First-principles data

BaBi₃O₄SeI [Pmn2₁, No. 31], gap: own, wavelength: 248, period: 100, width: 30, height: 150 / Meep, on r2SCAN with the gap of VASP's r2SCAN / ER of the wire-grid polarizer (WGP) at 248 nm: 38.1 dB / transmittance of the wire-grid polariser at a wavelength of 248 nm: 44 %